Formula & Symmetry & Method & NLO coefficient d$_{powder}$ [pm/V] & max. d$_{SHG}$ (all polarizations parallel) [pm/V] & Miller coefficient [pm/V] \\
\hline
KMgP$_{3}$O$_{9}$ & P-6c2 & r2SCAN meta-GGA & 0.16 & 0.23 & 0.067 \\
La3WO6(BO3) & P63 & r2SCAN meta-GGA & 0.50 & 0.76 & 0.015 \\
TaSeO$_{5}$ & P1 & r2SCAN meta-GGA & 2.92 & 4.71 & 0.180 \\